Simulation summary

Crystal; Space group; Method; Constant-volume heat capacity at 50 K [J/(mol K)]; Constant-volume heat capacity at 100 K [J/(mol K)]; Constant-volume heat capacity at 200 K [J/(mol K)]; Constant-volume heat capacity at 298 K [J/(mol K)]; Constant-volume heat capacity at 600 K [J/(mol K)]; Constant-volume heat capacity at 1000 K [J/(mol K)]; measured
Ti5CuSb2; #140; DFT-r2SCAN; 46.4; 118.4; 172.0; 186.4; 196.0; 198.4; -
ZnNiFe4O8; #160; r2SCAN+U; 29; 98; 211; 270; 326; 340; -
Mg2SnVO6; #1; r2SCAN+U; 13; 55; 139; 184; 230; 242; -
NaNdO2; #141; DFT-r2SCAN; 16.8; 43.2; 74.0; 86.0; 96.0; 98.4; -
K2ZnBr4; #4; r2SCAN+rVV10; 96.6; 142.1; 164.5; 170.1; 173.6; 174.3; -
Cd2Nb2O7; #46; DFT-r2SCAN; 54; 111; 184; 220; 257; 267; -
Sc3GaO; Pm-3m; DFT-r2SCAN; 22.0; 60.5; 96.0; 109.5; 120.5; 123.0; -
UOBr3; #136; r2SCAN+rVV10; 58.0; 88.5; 110.0; 117.0; 122.5; 124.0; -
KHoBeF6; #11; DFT-r2SCAN; 40.5; 93.6; 153.9; 180.9; 210.6; 218.7; -
In2SnTeO8; #65; DFT-r2SCAN; 32; 92; 175; 223; 275; 290; -
rutile MgF2; P42/mnm; DFT-r2SCAN; 5.1; 21.6; 48.0; 60.0; 70.5; 73.2; heat capacity 63.6 J/(mol K) (polycrystal, 300 K)
ZnWN2; P63mc; DFT-r2SCAN; 11.2; 30.0; 56.0; 72.4; 90.8; 96.4; -